formula; space group; case; functional; result
ordered Cs₂AgAs₀.₅P₀.₅; Amm2; -; r2SCAN+rVV10; atomic volume 34.7 Å³ per atom
CaB₂S₄; Pbcn; at 300 K; r2SCAN meta-GGA; phonon frequency at 90% of cumulative κ_lat (grain size 100 nm) 430 cm-1
Tl₂MgNp₃O₁₂; C2/m; -; r2SCAN meta-GGA; net magnetization 0.06 μ_B/atom
CrRh2Pt; C2/m; -; DFT-LDA; net magnetization 0.41 μ_B/atom